DFT results

- Ca2CoIr [R3m]: r2SCAN+rVV10 shear modulus 18.5 GPa, Young's modulus 48.2 GPa, Poisson ratio 0.30, density 5.20 g/cm³, hydrostatic bulk modulus 32.3 GPa, universal anisotropy index 4.6
- TaW4Mo5 [P4/mmm]: r2SCAN volume 15.9 Å³/atom
- cubic ScN(100) covered by tetragonal Ni2B(101): r2SCAN+rVV10 with HSE06 band edges (remark: this method failed a lab check: a barrier's change between two metals on one substrate) electron barrier 0.13 eV, hole barrier 0.79 eV
- La7RhBr12 [R-3]: r2SCAN+rVV10 site moments (Rh) -0.05 μB
- Fe3WB4 [Pc]: PBEsol+DMFT largest lasting moment of a d shell in the paramagnet 1.156 μB, largest instantaneous moment of a d shell 2.003 μB, mass enhancement of the quasiparticles 2.840
- Rb2NaAl6F21 [C2], point defect O_F, Wyckoff site 4c, atomic coordinates 0.03, 0.65, 0.29: r2SCAN with HSE06 band edges (remark: By its imaginary polar vibration the perfect crystal would distort at 0 K, and these numbers are for the undistorted form) zero phonon line (electron capture at charge 0) 5.23 eV, relaxation energy (electron capture at charge 0) 2.35 eV, mean phonon energy (electron capture at charge 0) 64 meV, lower bound on the Huang Rhys factor (electron capture at charge 0) 36.9, emission peak if radiative (electron capture at charge 0) 2.88 eV
- Sn2Se2S [Immm]: r2SCAN+rVV10 energy of formation -0.39 eV/atom
- (001)-oriented orthorhombic distrontium silicide surface, top layer Sr, then Si: r2SCAN outer atoms move out from slab middle (Sr) -0.10 Å
- BiIn2TaO8 [Cmmm]: r2SCAN volume 12.8 Å³/atom
- BeC4O4·4H2O [Cmcm]: r2SCAN+rVV10 nearest neighbours (H–O) 0.99 Å, nearest neighbours (C–C) 1.21 Å, nearest neighbours (C–O) 1.26 Å, nearest neighbours (Be–O) 1.61 Å
- ordered Mg0.75Zn0.25Pd3 [P4/mmm]: r2SCAN plasma frequency 5.09 eV, rms Fermi velocity 3.95 ×10⁵ m/s, resistivity times mean free path 9.26 ×10⁻¹⁶ Ω m², lowest plasma frequency 4.90 eV, highest plasma frequency 5.18 eV, resistivity times mean free path along best axis 9.04 ×10⁻¹⁶ Ω m²
- ordered Zr0.25Ti0.75Au [P4mm]: HISS density of states within about 0.2 eV of the Fermi level 0.399 states/eV per atom
- Cu2SnSb [R-3m]: PBEsol lowest optical phonon at the zone centre (negative if imaginary) 99.09 cm⁻¹
- Ca2Hf3O8 [C2/m], temp. 600 K: r2SCAN lattice thermal conductivity 3.5 W/(m K), isotopically pure lattice thermal conductivity 3.5 W/(m K), lattice thermal conductivity in 100 nm grains 2.6 W/(m K), lattice thermal diffusivity 1.3 mm²/s, isochoric heat capacity 2.75 MJ/(m³ K), heat capacity weighted anharmonic linewidth percent of frequency 4.1
- Na2AgBiBr6 [R3]: r2SCAN+rVV10 energy of formation -1.12 eV/atom
- Cs2H2FCl3 [Fmm2], -1.2% uniaxial strain along [100]: HSE06+BSE binding energy of the lowest direct exciton 1.014 eV, energy of the lowest bright exciton 5.173 eV, refractive index at 589 nm with excitons 1.688